DFT results

Ca3Ni4In4 (I-43m, no. 217) by r²SCAN => hull distance 15 meV per atom, atomization energy per atom 3.49 eV/atom, total DOS at the Fermi energy 0.47 per eV per atom, bare linear specific-heat coefficient γb 12.1 mJ/(mol K²), ρ 5.84 g/cm3
BaGaAl (P-6m2, no. 187) by r²SCAN => hull distance 16 meV per atom, atomization energy per atom 3.26 eV/atom, total DOS at the Fermi energy 0.46 per eV per atom, bare linear specific-heat coefficient γb 3.30 mJ/(mol K²), ρ 4.34 g/cm3
La7Pt3 (P63mc, no. 186) by r²SCAN => hull distance 0.0 meV per atom, atomization energy per atom 5.30 eV/atom, total DOS at the Fermi energy 0.99 per eV per atom, bare linear specific-heat coefficient γb 23.3 mJ/(mol K²), ρ 8.43 g/cm3, formation energy E_f calculated with spin–orbit coupling (SOC) -0.831 eV/atom
La3Pd2Al7 (R-3m, no. 166) by r²SCAN => hull distance 0.0 meV per atom, atomization energy per atom 4.48 eV/atom, total DOS at the Fermi energy 0.44 per eV per atom, bare linear specific-heat coefficient γb 12.4 mJ/(mol K²), ρ 5.53 g/cm3
Nb2V5Mo5 (C2/m) by r²SCAN => hull distance 41 meV per atom, atomization energy per atom 5.45 eV/atom, total DOS at the Fermi energy 0.79 per eV per atom, bare linear specific-heat coefficient γb 22.2 mJ/(mol K²), ρ 8.49 g/cm3
Sr2MgIr4Sb3 (P-4m2, no. 115) by r²SCAN => hull distance 61 meV per atom, atomization energy per atom 4.74 eV/atom, total DOS at the Fermi energy 0.65 per eV per atom, bare linear specific-heat coefficient γb 15.3 mJ/(mol K²), ρ 10.34 g/cm3, formation energy E_f calculated with spin–orbit coupling (SOC) -0.570 eV/atom
5H-CaAlSi by r²SCAN => hull distance 0.0 meV per atom, atomization energy per atom 3.89 eV/atom, total DOS at the Fermi energy 0.36 per eV per atom, bare linear specific-heat coefficient γb 2.55 mJ/(mol K²), ρ 2.37 g/cm3
Ag3CuPd3O8 (C2/m, no. 12) by r2SCAN+U => hull distance 45 meV per atom, total DOS at the Fermi energy 0.21 per eV per atom, bare linear specific-heat coefficient γb 7.3 mJ/(mol K²), ρ 6.74 g/cm3
AgAu12Zn3 (P4/mmm, no. 123) by r²SCAN => hull distance 19 meV per atom, atomization energy per atom 3.13 eV/atom, total DOS at the Fermi energy 0.30 per eV per atom, bare linear specific-heat coefficient γb 11.2 mJ/(mol K²), ρ 16.43 g/cm3, formation energy E_f calculated with spin–orbit coupling (SOC) -0.115 eV/atom
Mg2Hf3Zn2 (Cmmm, no. 65) by r²SCAN => hull distance 104 meV per atom, atomization energy per atom 3.69 eV/atom, total DOS at the Fermi energy 0.62 per eV per atom, bare linear specific-heat coefficient γb 10.22 mJ/(mol K²), ρ 8.40 g/cm3, formation energy E_f calculated with spin–orbit coupling (SOC) -0.053 eV/atom
YCu4Au (F-43m, no. 216) by r²SCAN => hull distance 0.0 meV per atom, atomization energy per atom 4.20 eV/atom, total DOS at the Fermi energy 0.55 per eV per atom, bare linear specific-heat coefficient γb 7.80 mJ/(mol K²), ρ 10.16 g/cm3, formation energy E_f calculated with spin–orbit coupling (SOC) -0.353 eV/atom
CaMg2Cu9 (P63/mmc) by r²SCAN => hull distance 0.0 meV per atom, atomization energy per atom 3.50 eV/atom, total DOS at the Fermi energy 0.32 per eV per atom, bare linear specific-heat coefficient γb 9.0 mJ/(mol K²), ρ 6.38 g/cm3
La5As4Se (Immm, no. 71) by r2SCAN+rVV10 => hull distance 4 meV per atom, atomization energy per atom 5.57 eV/atom, total DOS at the Fermi energy 0.23 per eV per atom, bare linear specific-heat coefficient γb 5.5 mJ/(mol K²), ρ 6.11 g/cm3
HfNiSi (P63mc) by r²SCAN => hull distance 48 meV per atom, atomization energy per atom 6.09 eV/atom, total DOS at the Fermi energy 0.20 per eV per atom, bare linear specific-heat coefficient γb 1.41 mJ/(mol K²), ρ 9.91 g/cm3, formation energy E_f calculated with spin–orbit coupling (SOC) -0.864 eV/atom
LaY2Ni4Zn2 (C2/m, no. 12) by r²SCAN => hull distance 0.0 meV per atom, atomization energy per atom 4.15 eV/atom, total DOS at the Fermi energy 0.65 per eV per atom, bare linear specific-heat coefficient γb 13.77 mJ/(mol K²), ρ 6.96 g/cm3
YTaIr2Al (I-4m2, no. 119) by r²SCAN => hull distance 38 meV per atom, atomization energy per atom 6.84 eV/atom, total DOS at the Fermi energy 1.03 per eV per atom, bare linear specific-heat coefficient γb 12.10 mJ/(mol K²), ρ 11.88 g/cm3, formation energy E_f calculated with spin–orbit coupling (SOC) -0.867 eV/atom